Simulation summary

NiIr [Pm-3m, cubic]; PBEsol+DMFT; electronic specific heat coefficient C_el/T: 5.590 mJ/(mol K²)
Ni5Co3Ti [Imm2, orthorhombic]; PBEsol+DMFT; electronic specific heat coefficient C_el/T: 125.55 mJ/(mol K²)
MnFe2GeN [I4/mcm, tetragonal]; PBEsol+DMFT (remark: not the ground state); electronic specific heat coefficient C_el/T: 23.265 mJ/(mol K²)
PtNbTa [P4/nmm, tetragonal]; PBEsol+DMFT; electronic specific heat coefficient C_el/T: 5.676 mJ/(mol K²)
Ni2BaSi [R-3m, rhombohedral]; PBEsol+DMFT; electronic specific heat coefficient C_el/T: 9.340 mJ/(mol K²)
MoNb2ZrS8 [P3m1, trigonal]; PBEsol+DMFT; electronic specific heat coefficient C_el/T: 16.15 mJ/(mol K²)
zinc blende CoN, uniaxial strain ε = -1.5% along [110]; PBEsol+DMFT; electronic specific heat coefficient C_el/T: 5.114 mJ/(mol K²)
Mo2Co4NbTa [P-4m2, tetragonal]; PBEsol+DMFT; electronic specific heat coefficient C_el/T: 33.584 mJ/(mol K²)
PtCo4Ru2GeSi4 [I4mm, tetragonal]; PBEsol+DMFT; electronic specific heat coefficient C_el/T: 44.27 mJ/(mol K²)
PdIr [P-6m2, hexagonal]; PBEsol+DMFT; electronic specific heat coefficient C_el/T: 8.246 mJ/(mol K²)
Ag2Pd2Ni [P2/m]; PBEsol+DMFT; electronic specific heat coefficient C_el/T: 16.475 mJ/(mol K²)
Al3NiPt2 [R3m, rhombohedral]; PBEsol+DMFT; electronic specific heat coefficient C_el/T: 8.478 mJ/(mol K²)
CoRuTa (10-10) surface [P63/mmc, hexagonal], d_slab = 7.3 Å; PBEsol+DMFT; electronic specific heat coefficient C_el/T: 15.267 mJ/(mol K²)
PdTcO4 [P21/c, monoclinic]; PBEsol+DMFT; electronic specific heat coefficient C_el/T: 14.232 mJ/(mol K²)
Mg2FeGa3 [P63/mmc], (10-10) surface, 4.5 Å film; PBEsol+DMFT; electronic specific heat coefficient C_el/T: 39.378 mJ/(mol K²)
Ni2Sr2Sb2N [P-1, triclinic]; PBEsol+DMFT; electronic specific heat coefficient C_el/T: 11.179 mJ/(mol K²)
Pt3NiRh3 [Cmcm, orthorhombic]; PBEsol+DMFT; electronic specific heat coefficient C_el/T: 35.553 mJ/(mol K²)
TiCu4 [Pnma]; PBEsol+DMFT; electronic specific heat coefficient C_el/T: 6.120 mJ/(mol K²)
VGdO3 [Pm-3m, cubic], constrained to the PrVO3 lattice; PBEsol+DMFT; electronic specific heat coefficient C_el/T: 23.710 mJ/(mol K²)
Ti2O3 [Immm, orthorhombic]; PBEsol+DMFT; electronic specific heat coefficient C_el/T: 8.225 mJ/(mol K²)
NiCoTi2Si2 [R3m, rhombohedral], (0001) plane strained biaxially by +1%; PBEsol+DMFT; electronic specific heat coefficient C_el/T: 12.732 mJ/(mol K²)
RuCa2LiO6 [I4/m, tetragonal], uniaxial strain ε = -0.8% along [110]; PBEsol+DMFT; electronic specific heat coefficient C_el/T: 21.86 mJ/(mol K²)
Bi2CoLa4 [I4/mmm, tetragonal]; PBEsol+DMFT; electronic specific heat coefficient C_el/T: 15.995 mJ/(mol K²)
L21 AlCo2Zr; PBEsol+DMFT; electronic specific heat coefficient C_el/T: 21.868 mJ/(mol K²)
WCoPt6 [Fmmm]; PBEsol+DMFT; electronic specific heat coefficient C_el/T: 36.328 mJ/(mol K²)
Sc4TiSb5 [I4/mmm]; PBEsol+DMFT; electronic specific heat coefficient C_el/T: 10.23 mJ/(mol K²)
CuSrBaO2Se [I4/mmm, tetragonal], (001) plane strained biaxially by +1%; PBEsol+DMFT; electronic specific heat coefficient C_el/T: 4.932 mJ/(mol K²)
Mo4W4Nb3, (100) slab, thickness: approx. 14 Å, indexing: ordered cell; PBEsol+DMFT; electronic specific heat coefficient C_el/T: 16.91 mJ/(mol K²)
NiAlAsSe [R3m], on the lattice of ZnAlAsSe; PBEsol+DMFT; electronic specific heat coefficient C_el/T: 16.392 mJ/(mol K²)
CuPd2Ta [P4/mmm, tetragonal]; PBEsol+DMFT; electronic specific heat coefficient C_el/T: 5.020 mJ/(mol K²)
MoCo3Ni4 [I4/mmm]; PBEsol+DMFT; electronic specific heat coefficient C_el/T: 87.60 mJ/(mol K²)
Zn6Ti (0001) surface [R-3m, rhombohedral], d_slab = 6.9 Å; PBEsol+DMFT; electronic specific heat coefficient C_el/T: 11.410 mJ/(mol K²)